Computed values

DFT-r2SCAN run on LaAuIn4 [Cmcm] finished: resistivity times mean free path along worst axis = 24.6 ×10⁻¹⁶ Ω m²
r²SCAN+U and HSE06 run on Ca2MnFeO5 [Pnma] finished: strongest infrared line = 593 cm-1, strongest infrared line's intensity = 1146 km/mol, total infrared intensity = 7812 km/mol, highest polar longitudinal frequency = 758 cm-1
DFT-r2SCAN run on HfTiGa2 [P4/mmm] finished: states at Fermi level with spin-orbit coupling = 0.55 per eV per atom
r²SCAN+rVV10 with HSE06 band edges run on Y2MoO6(100) on SrTe(100) finished: valence offset (film less substrate) = -2.08 eV, conduction offset (film less substrate) = -0.946 eV
DFT-r2SCAN run on Ba2TiMoO6 [Fm-3m] finished: ratio of the second-greatest to the greatest of the three principal plasma energies = 1, share of sunlight that a flat surface absorbs = 67 %, transmittance of daylight through a film 200 nm thick = 27 %, plasmonic quality −ε1/ε2 at 555 nm = 0.00, reflectance at 555 nm = 6 %
SCAN+rVV10 run on wolframite-type magnesium molybdate (remark: doubtful: it includes the strain energy of another functional's geometry) finished: formation energy = -2.6 eV/atom [measured: MgMoO4 (C2/m): formation enthalpy -335.5 kcal/mol (298 K)]
DFT-r2SCAN run on Sc2Fe3Al9 [C2/c] finished: nearest neighbours (Fe–Al) = 2.42 Å, nearest neighbours (Sc–Al) = 2.90 Å
r²SCAN+rVV10 run on MgIn12Bi7 [R-3] finished: band centre from the Fermi level (filled shells, Bi 6p) = -2.66 eV
r²SCAN+rVV10 run on RePO3Cl6 [P21/c] finished: energy above hull = 24 meV/atom, cohesive energy = 3.77 eV/atom, density = 3.21 g/cm³, formation energy with spin-orbit coupling = -1.225 eV/atom
DFT-HSE06 run on Na2UO2Se2 [C2/m] finished: computed least direct gap = 2.04 eV, computed band gap with spin-orbit coupling = 1.61 eV, computed least direct gap with spin-orbit coupling = 1.67 eV
DFT-r2SCAN run on NdRuGe [P4/nmm] finished: resistivity times mean free path along worst axis = 16.6 ×10⁻¹⁶ Ω m²
DFT-r2SCAN run on CaCu3Ga2Ru2O12 [C2/m] finished: formation energy = -1.5 eV/atom
DFT-r2SCAN run on Ir2Cu3Zn4 [C2/m] finished: volume = 13 Å³/atom
DFT-HSE06 run on YCm3(PO4)4 [Cm] finished: computed band gap with spin-orbit coupling = 6.11 eV
r²SCAN+rVV10 run on MgHg3Te4 [I-42m] finished: nearest neighbours (Mg–Te) = 2.78 Å, nearest neighbours (Hg–Te) = 2.83 Å
DFT-HSE06 run on Ag2SiF7 [C2/c] finished: computed least direct gap = 1.34 eV